## Sc-Cu-Al compound Sc$_4$CuAl (space group Cm, no. 8)
r2SCAN results
Cu–Al nearest-neighbor distance: 2.58 Å
Sc–Cu nearest-neighbor distance: 2.71 Å
Sc–Al nearest-neighbor distance: 2.85 Å

## BaPd2Si (space group Cmcm)
r2SCAN results
maximum ρλ over the transport axes: 114 ×10⁻¹⁶ Ω m²

## Cu-Au compound Cu$_5$Au$_7$ (space group C2/m, no. 12)
r2SCAN results
L*: 84
colour parameter a*: 1
CIELAB b*: 9
chroma (C*$_{ab}$): 9

## Sr2Au4AgSn3 (space group P-4m2), neutral Au vacancy (site 2 of 3), 30-atom cell, from the pure elements
r2SCAN results
E$_{form}$: 0.8 eV

## 2H-MoTe2 (space group P63/mmc)
r2SCAN+rVV10 results
thermal expansion coefficient along the a axis at 300 K: 7.6 ppm/K
b-axis CTE at 300 K: 7.6 ppm/K
axial thermal expansivity α$_c$ at 300 K: 10.3 ppm/K

## monoclinic wolframite scandium niobate
PBEsol results
lowest q = 0 optical phonon frequency ν$_{opt}$ (minus sign if imaginary): 136.4 cm^-1
mean clamped-ion dielectric constant: 5.471
direction-averaged n(0): 2.339

## calcium silver carbide Ca$_3$AgC (space group P$\bar{1}$, no. 2)
r2SCAN results
principal EFG component V$_{zz}$ at the Ag site: -4.67 ×10²¹ V/m²
quadrupole asymmetry parameter for silver: 0.62
principal EFG component V$_{zz}$ at the C site: -5.94 ×10²¹ V/m²
quadrupole asymmetry parameter for carbon: 0.07

## calcium cobalt zinc phosphide CaCoZnP (space group P4/nmm, no. 129)
r2SCAN results
Co–P nearest-neighbor distance: 2.20 Å
Zn–Zn nearest-neighbor distance: 2.63 Å
Ca–P nearest-neighbor distance: 2.96 Å

## lanthanum copper silicide LaCuSi$_2$ (space group Cmcm, no. 63)
r2SCAN results
average volume per atom: 19 A^3/atom

## barium nickel iridium oxide Ba$_2$NiIrO$_6$ (space group Fm$\bar{3}$m, no. 225)
HSE06 results
computed energy band gap: 1.9 eV

## ordered Hg$_{0.25}$Zn$_{0.75}$Se (space group P3m1, no. 156), (11$\bar{2}$0) surface plane, 10.1 Å film
HSE06 results
average nearest-neighbour interatomic distance: 2.452 Å
distance between the top and bottom atomic planes of the slab: 9.049 Å
minimum atomic pair distance r$_{min}$: 2.374 Å

## Ba3CaCuSi6O17 (space group Ama2)
r2SCAN+U results
energy above the convex hull: 8 meV per atom
volumetric mass density: 3.86 g/cm³